DFT results

formula; space group; theory; remark; result
Pd2SnGe; Pmn21; rVV10; -; "volume of the unit cell 151.1 Å³; number of formula units Z 2"
ZnHg2MgTe4; P-4m2; GGA-PBEsol; -; unit cell volume (8 atoms) 259.5 Å³
LiGeBiSe3; Pm; HSE; -; unit cell volume (Z = 2) 291.8 Å³
SnSc4Se7; P-3m1; r2SCAN+rVV10; -; unit cell volume (12 atoms) 296.3 Å³
Pt2Ru2GeSi3; Pm; MACE-MPA-0 (machine-learned potential); -; "cell volume V 119.3 Å³; number of formula units Z 1; volume per atom 14.92 Å³"
CdMgS2; R3m; GGA-PBEsol; -; "cell volume (hexagonal axes) 283.7 Å³; number of formula units Z 3; volume per atom 23.64 Å³"
Zr2BiKO6; I-42m; LDA+U; -; "unit cell volume (20 atoms) 264.8 Å³; volume per atom 13.24 Å³"
BeMnSe2; P-4m2; r²SCAN; -; "conventional cell volume (Z = 1) 84.64 Å³; volume per atom 21.16 Å³"
PtSnGe; F-43m; PET-OMat-S (machine-learned potential); -; "unit cell volume 253.3 Å³; number of formula units Z 4"
TiVMoCu; F-43m; SCAN; -; "unit cell volume (Z = 4) 225.3 Å³; volume per atom 14.08 Å³"
zirconium orthogermanate; P-4m2; GGA-PBE; -; "volume of the conventional unit cell (6 atoms) 66.17 Å³; volume per atom 11.03 Å³"
CoReNb; Imma; r²SCAN; -; "conventional cell volume 176.6 Å³; number of atoms in the cell 12; volume per atom 14.72 Å³"
W3Mo; Cmmm; r2SCAN+SOC; -; unit-cell volume (8 atoms) 126.8 Å³
PbPdAg2O4; I-4m2; MACE-MPA-0 (machine-learned potential); -; "conventional cell volume 227.1 Å³; number of atoms in the cell 16; volume per atom 14.19 Å³"
CrIr4CuGa2; P4/mmm; r²SCAN; -; unit cell volume (Z = 1) 107.9 Å³
LaMg4In2; Pnnm; r²SCAN; -; cell volume V (Z = 2) 351.8 Å³
Li2RhPt; P-6m2; r2SCAN+rVV10; -; "unit cell volume 52.92 Å³; number of atoms in the cell 4; volume per atom 13.23 Å³"
InAlGa3BP6; Cm; GGA-PBEsol; -; "unit cell volume 466.5 Å³; number of atoms in the cell 24; volume per atom 19.44 Å³"
Ga4AuAgPt2; Pm; optPBE-vdW; -; unit cell volume (8 atoms) 141.0 Å³
B20 CoSi; P213; HSE12s; -; "unit-cell volume 81.55 Å³; number of formula units Z 4"
V8SiGe3; P422; TM; -; "volume of the conventional unit cell 164.1 Å³; number of formula units Z 1"
LaCo2B2; I4/mmm; r²SCAN; -; "conventional cell volume (Z = 2) 131.7 Å³; volume per atom 13.17 Å³"
Bi2Mg2Ca; P-3m1; HSE; -; "volume of the conventional unit cell 150.6 Å³; number of atoms in the cell 5"
V2HfTe4; C2/m; GGA-PBEsol; not the ground state; "unit cell volume 338.5 Å³; number of atoms in the cell 14"
NbTaLi2O6; R3; PET-OMAD-S+D3(BJ) (machine-learned potential); -; unit cell volume (hexagonal axes, 30 atoms) 306.9 Å³
YCuTi2O6; Pmn21; PW91; -; "unit-cell volume 228.3 Å³; number of formula units Z 2"
KAlC2O6; R-3; DFT-LDA; -; "unit cell volume (hexagonal axes) 326.6 Å³; number of formula units Z 3"
ZnCd3S2Se2; Pm; PET-OMAD-S+D3(BJ) (machine-learned potential); -; "unit cell volume 192.8 Å³; number of formula units Z 1"
AlBNAs; R3m; DFT-LDA; -; cell volume V (hexagonal axes, Z = 3) 146.1 Å³
Zn2HgTe3; C2; GGA-PBEsol; -; "unit cell volume 321.7 Å³; number of formula units Z 2"
ScVSn2; Pmn21; GGA-PBEsol; -; "volume of the conventional unit cell 164.5 Å³; number of atoms in the cell 8"
NiAl7; C2/m; r²SCAN; -; "unit-cell volume (16 atoms) 238.4 Å³; volume per atom 14.90 Å³"